{"formula": "intermetallic Hf5NbMn6", "sg": "#71", "xc": "r²SCAN", "energy of formation [eV per atom]": -0.02}
{"formula": "ordered Hf0.5Zr0.5Cl4", "sg": "#9", "xc": "r²SCAN+rVV10", "volume [Å³ per atom]": 26.2}
{"formula": "Mn2SeS", "sg": "P-6m2", "xc": "r²SCAN", "largest altermagnetic splitting [eV]": 1.12, "mean altermagnetic splitting [eV]": 0.213, "lead of the best altermagnetic order over the best other [meV per magnetic atom]": 55.8}
{"formula": "intermetallic Co3Mo3Pt2", "sg": "#25", "xc": "MACE-MPA-0 (machine-learned potential)", "energy of formation [eV per atom]": 0.00}
{"formula": "tin niobium oxide SnNb2O4", "sg": "#51", "xc": "r²SCAN", "energy of formation [eV per atom]": -2.17}
{"formula": "ordered Mg0.75Zn0.25O", "sg": "#12", "case": "-0.8% (010) biaxial strain", "xc": "PET-OMat-S (machine-learned potential)", "energy relative to the unstrained cell [meV/atom]": 1.322, "mean in-plane stress, positive in tension [GPa]": -2.778}
{"formula": "palladium indium arsenide Pd3In2As", "sg": "#63", "xc": "r²SCAN", "plasma frequency [eV]": 4.40, "rms Fermi velocity [×10⁵ m/s]": 5.40, "resistivity times mean free path [×10⁻¹⁶ Ω m²]": 15.8, "lowest plasma frequency [eV]": 4.21, "highest plasma frequency [eV]": 4.50, "resistivity times mean free path along best axis [×10⁻¹⁶ Ω m²]": 15.4}
{"formula": "face-centered cubic argon", "xc": "HSE06+D3", "calculated smallest direct gap [eV]": 10.18, "shear modulus (Hill average) [GPa]": 1.06, "elastic constant C44 [GPa]": 1.51, "Poisson's ratio (Hill average)": 0.381, "experimental value": "band gap 14.3 eV (solid, solid, not at room temperature), shear modulus 1 GPa (solid, 76.8 K, Hill average of single-crystal elastic constants), C44 1.17 GPa (fcc, single crystal, 82 K, Brillouin scattering), Poisson's ratio 0.27 (solid, 60 K, sonic)"}
{"formula": "intermetallic ScNi6Cu6", "sg": "#71", "xc": "r²SCAN", "colour CIELAB (L*)": 81, "colour CIELAB (a*)": 3, "colour CIELAB (b*)": 0.00, "colour CIELAB (C*)": 3}
{"formula": "intermetallic AuCd", "sg": "#166", "xc": "DFT-LDA", "calculated band gap [eV]": 0.00}
{"formula": "intermetallic CaRuIr2Ga4", "sg": "#166", "xc": "r²SCAN", "states at the Fermi level [per eV per atom]": 0.36}
{"formula": "NaCl-type scandium bismuthide", "xc": "PBEsol + SOC", "superconducting temperature at other mu star (0.10) [K]": 0.00, "superconducting temperature at other mu star (0.16) [K]": 0.00}